| compound | space group | method | remark | total spin moment [μB/formula unit] |
|---|---|---|---|---|
| MgZn2O3 | Cmc21 | HSE | - | 0.00 |
| Co7In | No. 225 | r²SCAN+rVV10 | another spin order may be lower | 12.00 |
| Re3B | No. 12 | GGA-PBEsol | - | 0.00 |
| AcF3 | No. 59 | r²SCAN | - | 0.00 |
| Ag2MgGeO4 | No. 82 | r²SCAN | - | 0.00 |
| Mn4AlIn3 | No. 139 | r²SCAN | another spin order may be lower | 14.42 |
| Ag4Zn2Br7Cl | P-43m | r²SCAN | - | 0.00 |
| Mo3WReS9Te | No. 8 | r²SCAN | another spin order may be lower | 0.61 |
| V6O7 | No. 148 | r²SCAN | - | 0.00 |
| Ba3CoGe5O14 | P321 | r²SCAN | another spin order may be lower | 3.0 |
| ScV6Sn6 | P6/mmm | r²SCAN | - | 0.00 |
| Sr3CaF8 | No. 221 | GGA-PBE | - | 0.00 |
| Rh2Pt9Cu | No. 123 | r²SCAN | - | 0.00 |
| ScMn5 | No. 216 | TPSS | not the ground state | 17.28 |
| Ti4VC4N | No. 87 | r²SCAN | - | 0.00 |
| PtInSi | R-3m | r²SCAN | - | 0.00 |
| CrRhGa | No. 156 | MS2 | another spin order may be lower | 3.10 |
| HfVCo7 | Cmme | GGA-PBE | another spin order may be lower | 7.07 |
| CaLa2MnO6 | No. 148 | DD-RSH-CAM | other calculations of this phase find no net moment | 3.0 |
| Co6GeSi5 | No. 25 | LAK | another spin order may be lower | 4.03 |
| PaSeCl2 | No. 11 | r²SCAN+rVV10 | - | 0.00 |
| FeGa2Se4 | I-4 | vdW-DF2 | other calculations of this phase find no net moment | 4.00 |
| K2NaZn4InF12 | No. 44 | r²SCAN+rVV10 | - | 0.00 |
| SrMnCuGe2 | No. 119 | r²SCAN | the magnetic order is undecided | 0.00 |